crystal & space group & functional & result \\
\hline
9R-barium ruthenate & - & BLYP & cell volume (hexagonal axes, 45 atoms) 664.6 Å³ \\
orthorhombic ZnHfN$_2$ & Pmc2$_1$ & PBEsol & unit cell volume (Z = 2) 105.2 Å³; volume per atom 13.15 Å³ \\
trigonal TaCo$_2$As$_2$ & P-3m1 & PBEsol & cell volume 72.31 Å³; number of formula units Z 1 \\
rhombohedral CsCu$_4$As$_2$ & R-3m & r2SCAN & unit-cell volume (hexagonal axes) 408.7 Å³; number of atoms in the cell 21 \\
monoclinic SnSe$_2$O$_6$ & P2$_1$/c & SevenNet-0 (machine-learned potential) & unit cell volume 289.0 Å³; number of formula units Z 2 \\
monoclinic CrP$_2$S$_7$ & C2 & r²SCAN+rVV10 & unit-cell volume 486.6 Å³; number of formula units Z 2 \\
orthorhombic lanthanum gallate & Cmcm & r2SCAN & unit-cell volume (20 atoms) 241.0 Å³ \\
hexagonal TaWN$_2$ & P-6m2 & r2SCAN & unit cell volume (4 atoms) 41.88 Å³ \\
tetragonal Sr$_2$CrCoO$_6$ & P4/mmm & PBEsol & cell volume 108.4 Å³; number of atoms in the cell 10; volume per atom 10.84 Å³ \\
orthorhombic Li$_2$Zn$_3$Ge$_3$O$_4$N$_4$ & P222$_1$ & HSE06 & volume of the conventional unit cell (32 atoms) 353.6 Å³ \\
cubic Cr$_5$BS$_8$ & F-43m & r2SCAN & unit cell volume (Z = 4) 935.2 Å³ \\
A15 Cr$_3$Rh & Pm-3n & SevenNet-l3i5 (machine-learned potential) & volume of the conventional unit cell 99.62 Å³; number of atoms in the cell 8 \\
Ca3Sn2As2Se2 & R-3m & r²SCAN+rVV10 & volume of the conventional unit cell (hexagonal axes, 54 atoms) 1426 Å³ \\
tetragonal GaAlSb$_2$ & I-42d & r²SCAN+rVV10 & unit cell volume 461.4 Å³; number of formula units Z 4 \\
hexagonal YPtAs & P-62m & r2SCAN & volume of the conventional unit cell (Z = 3) 174.1 Å³ \\
beta-nickel diarsenide & - & PBEsol & unit cell volume 95.70 Å³; number of atoms in the cell 6; volume per atom 15.95 Å³ \\
cubic Zn$_{16}$TeS$_{15}$ & I-43m & r2SCAN & volume of the unit cell 1283 Å³; number of formula units Z 2 \\
trigonal AuAlSn$_2$ & P-3m1 & WC & cell volume (Z = 1) 92.32 Å³; volume per atom 23.08 Å³ \\
cubic Pd$_2$CuAs & Fm-3m & PET-OMat-S (machine-learned potential) & unit cell volume 236.1 Å³; number of atoms in the cell 16 \\
lithium niobate-type zinc metagermanate & - & rigid-ion Morse (force field) & unit-cell volume (hexagonal axes, Z = 6) 283.4 Å³ \\
orthorhombic Ca$_2$SnGeN$_4$ & Pmn2$_1$ & r2SCAN & unit cell volume 242.9 Å³; number of atoms in the cell 16 \\
orthorhombic Hf$_3$Sn & Cmcm & r²SCAN+rVV10 & cell volume V 339.4 Å³; number of atoms in the cell 16; volume per atom 21.21 Å³ \\
orthorhombic sodium magnesium hydride & Pnma & r2SCAN & unit cell volume (Z = 4) 219.6 Å³; volume per atom 10.98 Å³ \\
trigonal ZrWN & P31m & r²SCAN+rVV10 & cell volume 122.9 Å³; number of atoms in the cell 9 \\